Computed values

We ran r2SCAN+SOC on conduction-band electrons in CdCu2SiSe3S (space group Cm) (remark: The undoped crystal's own electrons and holes change the coefficient by 10 μV/K or more up to 10¹⁸ per cm³ at 900 K, and the second set's often at heavier doping and lower temperature too. Those values hang on the gap, and on giving electrons and holes the same relaxation time. r2SCAN usually makes a gap too narrow. HSE06 gives these bands a gap of 1.64 eV) and found that its (S²σ/τ)_max at T = 300 K is 1.5 ×10¹⁰ W/(m K² s), its (S²σ/τ)_max at T = 600 K is 4.0 ×10¹⁰ W/(m K² s) and its (S²σ/τ)_max at T = 900 K is 11 ×10¹⁰ W/(m K² s).

We ran r2SCAN+rVV10 on the (110) facet of NbNaSiO5 (space group P21/c) (remark: perhaps lowered by a distortion) and found that its surface energy per unit area is 1.21 J m⁻².

We ran PET-OMAD-S (machine-learned potential) on Al2GaBP4 (space group P3m1) and found that its atomic volume is 18.1 Å^3/atom.

When LiNH3I (space group Cmc21) is calculated with r2SCAN+rVV10 and r2SCAN, the Fröhlich coupling constant α for electrons is 1.94, the binding energy of the electron polaron is 66 meV, the electron effective mass including polaronic renormalisation is 0.56 m_e, the Fröhlich polaron coupling constant for holes is 4.11, the hole polaron binding energy is 147 meV and the average energy of the polar longitudinal-optic modes is 33 meV.

We ran PBEsol on a Pt-on-B substitution (Pt_B) in hexagonal magnesium boronitride (substituted fraction x = 1/6) and found that its substitution energy is 4.41 eV.

We ran r²SCAN on the crystalline TaTi–HfO2 interface, interfacial oxygen 7 nm⁻² (remark: a learned potential made the glass; this method failed its lab check) and found that its effective work function (EWF) is 3.527 eV.

We ran r²SCAN on Ca2Pd3AuAs4 (space group P-4m2) and found that its hyperbolic bandwidth is 0.00 eV and its average imaginary part of the interband relative permittivity (800–2500 nm) is 40.

When the (101) facet of Cu3TmBa2O6 (space group P4/mmm) (3.6 Å slab) is calculated with PBEsol, the magnetic moment per atom is 0.33 μ_B/atom.

When Al4BaO7 (space group Pmn21) (T/K = 600) is calculated with r²SCAN, the cubic anharmonic force as a percentage of the harmonic force at classical thermal displacements is 21, the % of heat-carrying phonon scattering from 4ph processes is 18 and the percentage of κ_lat carried by phonon coherences is 39.

We ran r²SCAN on RuCuZn6 (space group Cmmm) and found that its atomic volume is 13.4 Å^3/atom.

When a defect pair of a vacant Al site and a vacant O site (Va_Al–Va_O) in θ-aluminium oxide (space group C2/m) is calculated with PBE0 (remark: v_Al(-3) may not be converged), the binding energy for (Va_Al–Va_O)^-1 from Va_Al^-3 + Va_O^+2 (energy released on pairing) is 4.58 eV, the binding energy for (Va_Al–Va_O)^-2 from Va_Al^-3 + Va_O^+1 (energy released on pairing) is 2.89 eV and the binding energy for (Va_Al–Va_O)^-3 from Va_Al^-3 + Va_O^0 (energy released on pairing) is 0.27 eV.

We ran PET-MAD-S 1.6 (machine-learned potential) on Zn6Ir (space group Fm-3m) and found that its minimum optical phonon frequency ω_min at the Γ point (imaginary modes negative) is 85.10 1/cm.